DFT results

Al2Si2O5(OH)4 in P1, No. 1 | r2SCAN with spin–orbit coupling | spin-splitting energy ΔE (VB) 1 meV | magnitude of the conduction-band spin splitting 0.00 meV
CsTl2NpI8 in P-1, No. 2 | r2SCAN+U | 5p orbital population per Cs atom (occupied states) 6.0 | occupied Cs 5p band centre relative to EF -8.46 eV | 6s orbital population per Tl atom (occupied states) 2.0 | occupied Tl 6s band centre relative to EF -4.81 eV | 6p orbital population per Tl atom (occupied states) 0.9 | 6d orbital population per Np atom (occupied states) 2.3
C26H32Cl2MnN4O2 in P-1, No. 2 | r2SCAN+rVV10 | Bader partial charge averaged over N sites -1.21 e | Bader partial charge averaged over H sites 0.21 e | Bader partial charge averaged over Mn sites 1.50 e | Bader partial charge averaged over C sites 0.02 e | Bader partial charge averaged over O sites -1.28 e | Bader partial charge averaged over Cl sites -0.77 e
GaN covered by a-AlNdO3 | r2SCAN with hybrid band edges (remark: a learned potential made the glass; 4f levels left out) | valence band offset (barrier for holes from GaN into AlNdO3) 0.850 eV
Ba2PdUS6 in C2/m, No. 12 | r2SCAN+rVV10 | energy above the convex hull 63 meV/atom | cohesive energy of the solid 4.95 eV atom⁻¹ | ρ_calc 5.45 g/cc | ΔEf with SOC -1.628 eV atom⁻¹
In2PaI4Cl2 in C2/m | r2SCAN+rVV10 | Pa magnetic moment 0.93 Bohr magnetons
ordered Cd0.5Zn0.5Te in I-42d, No. 122 | r2SCAN+rVV10 | Cd c-axis RMS displacement at 298 K 0.146 Å | Cd RMS displacement ⊥ c at 298 K 0.140 Å | Zn c-axis RMS displacement at 298 K 0.130 Å | Zn RMS displacement ⊥ c at 298 K 0.133 Å | Te c-axis RMS displacement at 298 K 0.117 Å | Te RMS displacement ⊥ c at 298 K 0.117 Å
Y5TiN6 in C2/m, No. 12 | r2SCAN meta-GGA | formation energy -1.87 eV atom⁻¹
HfZrMo2O10 in P-1 | r2SCAN meta-GGA | cell parameter a 5.772 Å | b 5.816 Å | lattice constant c 7.793 Å | ρ_calc 4.511 g/cc | average distance from each atom to its closest neighbor 1.827 Å
PtNi2Al3 in Pmmm, No. 47, Ga substitutional on Al (next to 6 Al, 6 Ni and 2 Pt), sublattice concentration 1/12 | HSE06 hybrid DFT | DOS near EF (about ±0.4 eV) 0.299 states/eV per atom
CaTh2Sc in Pmmn, No. 59 | r2SCAN meta-GGA | formation energy 0.06 eV atom⁻¹
HfNi2Pt in P4/mmm | r2SCAN meta-GGA | imaginary part of the dielectric constant due to interband transitions at 3 eV 27 | imaginary part of the dielectric constant due to interband transitions at 5 eV 8.0